monoclinic Na2Mn(SO4)2 (space group C2/c, no. 15) / r²SCAN+U / gap slope with pressure 60.4 meV/GPa / calculated gap slope with log volume -2.66 eV / calculated least direct gap slope with log volume -2.60 eV / log moment slope with log volume 0.01 / hydrostatic bulk modulus 44.0 GPa
Al2GeO (space group I-42d) / DFT-PBEsol / volume 15.7 Å³ per atom
tetragonal YV2Si2 (space group I4/mmm, no. 139) / DFT-r2SCAN / colour CIELAB (L*) 77 / colour CIELAB (a*) 1 / colour CIELAB (b*) 2 / colour CIELAB (C*) 2
orthorhombic Fe15Ge (space group Cmmm, no. 65) / DFT-r2SCAN / density 8.00 g/cm³
β-lithium phosphate, neutral v_Li center, site 2a at 0 0.16 0, Li-rich / DFT-r2SCAN / unrelaxed formation energy 6.04 eV / change of net moment 1 μB
rhombohedral Sb4Se3 (space group R-3m, no. 166) / HSE06 + SOC / undoped Seebeck coefficient (300 K) 54 μV/K / undoped Seebeck coefficient (600 K) 29 μV/K
hexagonal CaNi2Al9 (space group P6/mmm, no. 191) / DFT-r2SCAN / mean Bader basin volume (Ca) 16.2 Å³ / mean Bader basin volume (Ni) 32.1 Å³ / mean Bader basin volume (Al) 13.9 Å³
tetragonal Mg2VRh5B2 (space group P4/mbm, no. 127) / DFT-r2SCAN / field gradient Vzz (Mg) -0.30 ×10²¹ V/m² / field gradient's asymmetry (Mg) 0.28 / quadrupole coupling size (Mg) 1.46 MHz / highest NQR line (Mg) 0.430 MHz / field gradient Vzz (V) -3.50 ×10²¹ V/m² / field gradient's asymmetry (V) 0.01
orthorhombic SrInAs (space group Pnma, no. 62) / HSE06 + SOC / undoped conductivity over relaxation time (a, 300 K) 18 ×10¹⁸ per Ω m s / undoped conductivity over relaxation time (a, 600 K) 20 ×10¹⁸ per Ω m s / undoped conductivity over relaxation time (a, 900 K) 22 ×10¹⁸ per Ω m s / undoped conductivity over relaxation time (b, 300 K) 51 ×10¹⁸ per Ω m s / undoped conductivity over relaxation time (b, 600 K) 58 ×10¹⁸ per Ω m s / undoped conductivity over relaxation time (b, 900 K) 68 ×10¹⁸ per Ω m s
orthorhombic SrCaMgAsP (space group Cmc2_1, no. 36), hole-type charge carriers / r²SCAN + SOC / Seebeck coefficient at 600 K (doping 1e+18 per cm³) 578 μV/K / Seebeck coefficient at 600 K (doping 1e+19 per cm³) 382 μV/K / Seebeck coefficient at 600 K (doping 1e+20 per cm³) 206 μV/K / Seebeck coefficient at 600 K (doping 1e+21 per cm³) 84 μV/K
tetragonal MgZr2Ti (space group P4/mmm, no. 123) / LAK / volume 22.6 Å³ per atom
In4AsP3 (space group P-43m), holes / PBEsol on HSE06 bands + SOC / highest phonon energy 41 meV
tetragonal TaMnRuAl (space group P4mm, no. 99) / DFT-r2SCAN / states at the Fermi level 0.43 per eV per atom
tetragonal La2NiIr3As4 (space group P-4m2, no. 115) / DFT-r2SCAN / volume 18.6 Å³ per atom
monoclinic zinc orthotellurate (space group C2/c, no. 15) / DFT-r2SCAN / density 6.15 g/cm³ / energy above competing phases 6 meV/atom / cohesive energy 3.84 eV/atom
MoSi2-type Au2Al (space group I4/mmm, no. 139), +0.5% biaxial strain in the (001) plane / WC / density of states within about 0.2 eV of the Fermi level 0.243 states/eV per atom / mean Fermi velocity 11.48 10⁵ m/s
HT-TiPtGe / DFT-r2SCAN (remark: metallic, and in good metals electrons carry most of the heat) / bulk over shear modulus 2.33 / longitudinal sound speed 5.11 km/s / transverse sound speed 2.67 km/s / mean sound speed 2.99 km/s / Debye temperature 357 K / minimum lattice thermal conductivity 0.93 W/(m K)
rhombohedral La2Rh3As (space group R-3m, no. 166) / DFT-r2SCAN / field gradient Vzz (As) 4.88 ×10²¹ V/m² / field gradient's asymmetry (As) 0.00 / quadrupole coupling size (As) 36.7 MHz / highest NQR line (As) 18.3 MHz
orthorhombic Al4GeO4 (space group Cmc2_1, no. 36) / SevenNet-l3i5 (machine-learned potential) / volume 16.1 Å³ per atom
LaMg2Cu9 (space group P63/mmc) / DFT-r2SCAN / highest phonon energy 35 meV
tetragonal Mg2Os2P (space group P4/mbm, no. 127) / DFT-r2SCAN / formation energy -0.23 eV per atom
tetragonal BaSr4Ca (space group P4/mmm, no. 123) / HSEsol / calculated band gap 0.00 eV
Rb2RhO4 (space group C2/m) / DFT-r2SCAN / mean Bader basin volume (Rb) 25.8 Å³ / mean Bader basin volume (Rh) 14.2 Å³ / mean Bader basin volume (O) 18.4 Å³
monoclinic KTl2UCl8 (space group P2/m, no. 10) / r²SCAN+rVV10 / electron effective mass 20.00 electron masses
Hf2NiGa3 (space group Cm) / DFT-r2SCAN / plasma frequency 3.50 eV / rms Fermi velocity 4.38 ×10⁵ m/s / resistivity times mean free path 18.1 ×10⁻¹⁶ Ω m² / lowest plasma frequency 3.05 eV / highest plasma frequency 4.14 eV / resistivity times mean free path along best axis 13.4 ×10⁻¹⁶ Ω m²
orthorhombic La2SiO4Se (space group Pbcm, no. 57), N_O center, site 8e at 0.45 0.23 0.62 / DD-RSH-CAM / transition level above valence band (+1/-1) 0.98 eV / transition level below conduction band (+1/-1) 3.43 eV
rhombohedral Hf2SbSe2 (space group R-3m, no. 166) / r²SCAN+rVV10 / bulk modulus 44 GPa
tetragonal MgRh4Zn2Ge (space group P4/mmm, no. 123) / DFT-r2SCAN / plasma energy (a) 5.8 eV / plasma energy (c) 5.4 eV
tetragonal Ti2Zr2O (space group P4/mmm, no. 123) / DFT-r2SCAN / density 5.853 g/cm³ / mean distance to the nearest neighbour 2.330 Å / lattice constant a 4.520 Å / lattice constant c 4.084 Å / mean distance from the Ti site to its first shell of neighbours 2.946 Å
orthorhombic Ba4P2O (space group Cmce, no. 64) / r²SCAN+rVV10 / electron density of states mass 0.57 m_e / effective density of conduction states at 300 K 1.1e+19 per cm³ / distance to the next conduction band 0.35 eV / hole mass 1.0 m_e / hole density of states mass 2.0 m_e / effective density of valence states at 300 K 7.3e+19 per cm³
orthorhombic LaMg5 (space group Cmmm, no. 65) / DFT-r2SCAN / interband ε2 (3 eV) 9.4 / interband ε2 (5 eV) 3.2
orthorhombic LiSb2F7 (space group Pnma, no. 62) / r²SCAN+rVV10 / energy above hull 0.0 meV/atom / cohesive energy 4.00 eV/atom / density 4.50 g/cm³ / formation energy with spin-orbit coupling -2.650 eV/atom